We ran OFR2 on α-tantalum hemicarbide and found that its unit-cell volume is 41.16 Å³ and its number of formula units Z is 1.

When Ta2Rh5Ge (Pbam) is calculated with revTPSS, the unit-cell volume is 230.9 Å³, the number of formula units Z is 2 and the volume per atom is 14.43 Å³.

We ran DFT-LDA on La2PoSSe (Cm) and found that its unit-cell volume (Z = 2) is 308.1 Å³.

When InN4ScY2 (C2/m) is calculated with AM05, the unit-cell volume is 209.2 Å³ and the number of formula units Z is 2.

We ran r2SCAN meta-GGA on MgRh2Si2 (I4/mmm) and found that its unit-cell volume is 155.4 Å³ and its number of formula units Z is 2.

We ran AM05 on NV2Zn (P63/mmc) and found that its unit-cell volume is 90.95 Å³ and its number of formula units Z is 2.

When LaFCl2 (P63/mmc) is calculated with HSE06+D3, the unit-cell volume (8 atoms) is 195.9 Å³ and the volume per atom is 24.48 Å³.

We ran r2SCAN meta-GGA on Mg2NiZn (C2/m) and found that its unit-cell volume is 652.8 Å³, its number of atoms in the cell is 40 and its volume per atom is 16.32 Å³.

We ran r2SCAN meta-GGA on Cs2Te (Cmcm) and found that its unit-cell volume (Z = 8) is 1458 Å³.

When AsHSr (R3m) is calculated with PBEsol+D3, the unit-cell volume (hexagonal axes) is 188.3 Å³, the number of atoms in the cell is 9 and the volume per atom is 20.92 Å³.

When S6TiZr2 (C2/m) is calculated with PET-MAD-S 1.6+D3(BJ) (machine-learned potential), the unit-cell volume (18 atoms) is 387.8 Å³.

When SrTe2Cl (Cmcm) is calculated with r2SCAN+rVV10, the unit-cell volume is 483.2 Å³ and the number of atoms in the cell is 16.

When GaInNiZr6 (P-6) is calculated with DFT (PBEsol), the unit-cell volume (9 atoms) is 180.6 Å³ and the volume per atom is 20.07 Å³.

We ran DFT (PBE) on spinel MnCr2S4 (Fd-3m) (remark: not the ground state) and found that its unit-cell volume (Z = 8) is 1037 Å³ and its volume per atom is 18.51 Å³.

We ran SevenNet-l3i5 (machine-learned potential) on BP (Fm-3m) and found that its unit-cell volume is 85.26 Å³, its number of atoms in the cell is 8 and its volume per atom is 10.66 Å³.

When C8Sc4Ta4Zr3 (C2/m) is calculated with r2SCAN meta-GGA, the unit-cell volume (38 atoms) is 572.7 Å³ and the volume per atom is 15.07 Å³.

When TlBiMg2O6 (R3) is calculated with r2SCAN meta-GGA, the unit-cell volume (hexagonal axes) is 363.3 Å³, the number of formula units Z is 3 and the volume per atom is 12.11 Å³.

We ran DFT (PBE) on KMgAs (P4/nmm) and found that its unit-cell volume (Z = 2) is 164.6 Å³.

We ran DFT (PBEsol) on Al4O5 (Cmcm) and found that its unit-cell volume is 371.1 Å³ and its number of atoms in the cell is 36.

When Si2VZr (Pmn21) is calculated with DFT-LDA, the unit-cell volume is 118.0 Å³, the number of formula units Z is 2 and the volume per atom is 14.75 Å³.

We ran MS-B86bl on wolframite-type indium tantalate and found that its unit-cell volume (12 atoms) is 148.8 Å³.

We ran SevenNet-0 (machine-learned potential) on LaO6Sr2Ta (R-3) and found that its unit-cell volume (hexagonal axes, Z = 3) is 467.5 Å³.

When pyrite-type cobalt ditelluride is calculated with r2SCAN meta-GGA, the unit-cell volume (Z = 4) is 259.2 Å³.

We ran r2SCAN meta-GGA on CuGe2PtSr (I-4m2) and found that its unit-cell volume (Z = 2) is 192.9 Å³ and its volume per atom is 19.29 Å³.